Calculated properties

| Formula | Space group | Functional | Remark | Result |
|---|---|---|---|---|
| As1 Co4 Ge3 | No. 2 | r²SCAN | - | cell volume V (16 atoms) 208.5 Å³ |
| Co3 Sc2 Zr1 | No. 123 | HSE | - | cell volume V (Z = 1) 99.84 Å³; volume per atom 16.64 Å³ |
| TiH | Ibam | GGA-PBEsol | - | cell volume V 303.7 Å³; number of formula units Z 16 |
| CoHfF6 | R-3 | GGA-PBEsol | - | cell volume V (hexagonal axes) 381.6 Å³; number of atoms in the cell 24 |
| Ta3As2O10F | C2 | GGA-PBEsol | - | cell volume V (32 atoms) 472.6 Å³ |
| Cd3SiO | Pm-3m | GGA-PBEsol | - | cell volume V (Z = 1) 92.92 Å³ |
| Al1 As1 Ga3 Sb3 | No. 38 | r²SCAN | - | cell volume V 440.2 Å³; number of formula units Z 2; volume per atom 27.51 Å³ |
| As5 Ga6 Sb1 | No. 8 | WC | - | cell volume V 577.0 Å³; number of formula units Z 2 |
| C8H8Cl2CoN4 | No. 98 | r2SCAN+rVV10 | - | cell volume V (Z = 4) 1047 Å³; volume per atom 11.38 Å³ |
| Hf1 N1 Ta1 | No. 129 | GGA-PBEsol | - | cell volume V (Z = 2) 83.10 Å³ |
| Cu1 S1 | No. 166 | r²SCAN | - | cell volume V (hexagonal axes, 48 atoms) 837.1 Å³ |
| Mg2SeTe | R3m | GGA-PBEsol | - | cell volume V (hexagonal axes) 355.1 Å³; number of formula units Z 3 |
| Cu2 Sn1 Te3 | No. 44 | r2SCAN+rVV10 | - | cell volume V 338.6 Å³; number of formula units Z 2; volume per atom 28.22 Å³ |
| Mg1 Pd2 | No. 139 | r²SCAN | - | cell volume V 91.74 Å³; number of atoms in the cell 6; volume per atom 15.29 Å³ |
| Al2 F3 H6 K3 | No. 176 | r2SCAN+rVV10 | - | cell volume V (28 atoms) 545.7 Å³; volume per atom 19.49 Å³ |
| Br1 Co2 P1 | No. 187 | r²SCAN | - | cell volume V (4 atoms) 56.88 Å³ |
| Cs1 Mo2 O13 P3 | No. 13 | r2SCAN+U | - | cell volume V 575.7 Å³; number of formula units Z 2 |
| Ge2 V1 | No. 62 | GGA-PBEsol | - | cell volume V (12 atoms) 180.0 Å³ |
| Sb1 Sc1 Se1 Te2 | No. 166 | rev-vdW-DF2 | - | cell volume V (hexagonal axes) 868.1 Å³; number of atoms in the cell 30 |
| Al1 Cr1 F6 | No. 149 | r2SCAN+U | - | cell volume V 82.72 Å³; number of atoms in the cell 8 |
| Ga2 Ge2 Y1 | No. 139 | GGA-PBEsol | - | cell volume V 199.3 Å³; number of formula units Z 2 |
| Cu2 O4 Si1 | No. 121 | GGA-PBEsol | not the ground state; doubtful | cell volume V (Z = 2) 157.0 Å³ |
| HfMnH7 | R3m | GGA-PBE | - | cell volume V (hexagonal axes) 186.8 Å³; number of atoms in the cell 27 |
| Au3 Cu2 La3 | No. 63 | r²SCAN | - | cell volume V (Z = 4) 757.8 Å³ |
| TTCP (Ca4O(PO4)2) | - | r²SCAN | - | cell volume V (60 atoms) 788.4 Å³ |
| Cs1 Nb1 O3 | No. 99 | PET-OMat-S (machine-learned potential) | - | cell volume V (Z = 1) 94.44 Å³ |
| As3 Bi1 Pd4 Sr2 | No. 115 | r²SCAN | - | cell volume V 213.1 Å³; number of formula units Z 1; volume per atom 21.31 Å³ |
| CuAu-type InGaAs2 | - | DFT-LDA | - | cell volume V 100.4 Å³; number of formula units Z 1; volume per atom 25.11 Å³ |
| C2 Ta1 V1 | No. 186 | DFT-LDA | - | cell volume V (Z = 2) 93.69 Å³ |
| TiO2 | P3221 | DFT-LDA | - | cell volume V (9 atoms) 171.8 Å³; volume per atom 19.09 Å³ |
| α-Ba2P2O7 | - | r²SCAN | - | cell volume V 726.4 Å³; number of formula units Z 4 |
| Al1 H6 K1 Na2 | No. 146 | r²SCAN | - | cell volume V (hexagonal axes) 403.8 Å³; number of formula units Z 3 |